| Formula | Space group | Functional | CIELAB lightness L* | CIE a* | CIELAB yellow-blue coordinate b* | Chroma C* |
|---|---|---|---|---|---|---|
| Ga2AgLa | Cmcm | r2SCAN meta-GGA | 81 | -2 | 5 | 5 |
| Au9AgCu2 | P4/mmm | r2SCAN meta-GGA | 82 | 10 | 15 | 18 |
| ZnCo2V | P4/mmm | r2SCAN meta-GGA | 80 | 1 | -1 | 2 |
| W5V4Nb | P4/mmm | r2SCAN meta-GGA | 80 | 0.00 | 1 | 1 |
| Ag5PSe6 | C2/m | r2SCAN meta-GGA | 62 | 2 | -4 | 5 |
| Ga2AuTi | P4/mmm | r2SCAN meta-GGA | 76 | -1 | 2 | 2 |
| PdLaBaSe3 | Cmcm | r2SCAN+rVV10 | 52 | 5 | -11 | 12 |
| Ta2Te2Se | C2/m | r2SCAN+rVV10 | 68 | -2 | 0.00 | 2 |
| Zn2AgMo | P4/mmm | r2SCAN meta-GGA | 79 | -1 | 0.00 | 1 |
| ordered SnTe0.2Se0.8 | C2/m | r2SCAN+rVV10 | 85 | -3 | 0.00 | 3 |
| ZnPdCa | Pnma | r2SCAN meta-GGA | 86 | -6 | 11 | 12 |
| Co6ScSi6 | P6/mmm | r2SCAN meta-GGA | 66 | 8 | -10 | 13 |
| CaYTe2 | R-3m | r2SCAN+rVV10 | 43 | 2 | -15 | 15 |
| Pt2InGe | Pmmn | r2SCAN meta-GGA | 78 | 3 | 2 | 4 |
| ZnNi3Y3 | Cmcm | r2SCAN meta-GGA | 78 | 0.00 | 0.00 | 1 |
| Sn4Ga2Ba | Cmmm | r2SCAN meta-GGA | 86 | 1 | -1 | 2 |
| Ir3RuO8 | Immm | r2SCAN meta-GGA | 52 | 21 | 8 | 22 |
| SnYLa | I4/mmm | r2SCAN meta-GGA | 73 | 4 | 5 | 7 |
| BaIr12B6 | R-3m | r2SCAN meta-GGA | 79 | 1 | 0.00 | 1 |
| quadruple perovskite Mn4Cu3HoO12 | - | r2SCAN+U | 55 | 4 | -7 | 8 |
| Ti6Zn2CN | Fm-3m | r2SCAN meta-GGA | 79 | -4 | 2 | 4 |
| Pt2TbSi2 | I4/mmm | r2SCAN meta-GGA | 76 | -3 | 7 | 8 |
| Sn4AuPd3Ba2 | P-4m2 | r2SCAN meta-GGA | 82 | -4 | 20 | 20 |
| In2Nb3TiC2 | P3m1 | r2SCAN meta-GGA | 75 | 0.00 | -3 | 3 |
| In12RhSc4 | Im-3m | r2SCAN meta-GGA | 80 | 0.00 | -3 | 3 |
| Nb2IrGa3 | P63/mmc | r2SCAN meta-GGA | 76 | 2 | 0.00 | 2 |
| Zn6Cu2Ir | P-3m1 | r2SCAN meta-GGA | 84 | 2 | 3 | 3 |
| La2AuAl6Si4 | R-3m | r2SCAN meta-GGA | 74 | 0.00 | -1 | 1 |
| AgOsLu2 | Fm-3m | r2SCAN meta-GGA | 74 | 5 | 2 | 5 |
| IrRuYbSi2 | I-4m2 | r2SCAN meta-GGA | 74 | 0.00 | 4 | 4 |
| Ga2Mo3NbC2 | P3m1 | r2SCAN meta-GGA | 74 | 5 | -3 | 6 |
| Cu2ScYAs4 | P4mm | r2SCAN meta-GGA | 74 | 2 | 2 | 3 |